Calculated properties

Crystal & Space group & Functional & Result \\
\hline
Li5SbO5 & C2/m, monoclinic & vdW-DF-cx & unit cell volume 226.3 Å³; number of formula units Z 2 \\
Ga4NPSb2 & R3m, rhombohedral & GGA-PBE & volume of the conventional unit cell (hexagonal axes) 554.5 Å³; number of formula units Z 3 \\